Compound, Space group, Theory, Real part of the dielectric function at 633 nm, ε_2 at 633 nm
Zn3Au6Ag2, C2/m, DFT (r2SCAN), -18, 6.3
In2Pd4CaSr, P-6m2, DFT (r2SCAN), -2.2, 7.1
AuTa5S, F-43m, DFT (r2SCAN), 3.9, 23
BiZn2Rh5La2, P4/mbm, DFT (r2SCAN), 5.3, 21
AgPd2Mn, P4/mmm, DFT (r2SCAN), 2.2, 27
Zn2CaBaSi2, P-3m1, DFT (r2SCAN), 6.2, 16
Ga5Co2Y, Immm, DFT (r2SCAN), 2.7, 17
Co2Fe7, P-3m1, DFT (r2SCAN), -1.7, 22
BaCaPtSi3, Fmmm, DFT (r2SCAN), 3.3, 11
Ca5LaMg6, Immm, DFT (r2SCAN), -6.0, 11
AuSb2P, Cm, DFT (r2SCAN), -13, 25
SnZr4Te5, C2/m, r2SCAN+rVV10, 4.9, 12
Bi3SnIn2, P21/m, r2SCAN+rVV10, -35, 23
InPtPdMg, F-43m, DFT (r2SCAN), -8.4, 5.5
Sn2Zr3ScC2, P3m1, DFT (r2SCAN), 3.9, 18
Ca2Cu4AgGe3, P-4m2, DFT (r2SCAN), -9.6, 11